Simulation summary

When beta-cristobalite SiO₂ (I-42d) is calculated with rigid-ion Morse (force field) (remark: doubtful), the bulk modulus B0 is 131 GPa. Experiment gives SiO2 (amorphous, fused silica) a bulk modulus of 36.6 GPa. When Ba₂InBi₄ (I4/mmm) is calculated with r2SCAN+rVV10, the bulk modulus B0 is 38 GPa. When Y4B3C4 (P-1) is calculated with r2SCAN, the bulk modulus B0 is 103 GPa. When Ni₂GaS₃ (Cc) is calculated with PBEsol, the bulk modulus B0 is 104 GPa. We ran r2SCANh on quartz-type GaAsO₄ and found that its bulk modulus B0 is 37 GPa. When Ni₃Cu₂Zn₄ (C2/m) is calculated with r2SCAN, the bulk modulus B0 is 159 GPa. We ran r2SCAN on Ca₃MgAg₅La₃ (Imm2) and found that its bulk modulus B0 is 46 GPa. We ran r2SCAN on Sc2Fe2Ge2C (C2/m) and found that its bulk modulus B0 is 122 GPa. When YZrRu2 (P4/mmm) is calculated with r2SCAN, the bulk modulus B0 is 153 GPa. When Ni₃Rh₁₃ (Amm2) is calculated with r2SCAN, the bulk modulus B0 is 258 GPa. We ran PET-OMat-S (machine-learned potential) on Cs₂Cu₂CrTe₄ (C2/m) and found that its bulk modulus B0 is 26 GPa. When CdZnSn2O6 (R3) is calculated with PBEsol, the bulk modulus B0 is 148 GPa. We ran r2SCAN on Nb₅W (Cmmm) and found that its bulk modulus B0 is 194 GPa. We ran r2SCAN on SrY2Si2S8 (Cc) and found that its bulk modulus B0 is 45 GPa. We ran r2SCAN on Mg₈PdZn₂ (C2/m) and found that its bulk modulus B0 is 50 GPa. We ran PBEsol on TaAl₃ (P4/mmm) and found that its bulk modulus B0 is 114 GPa.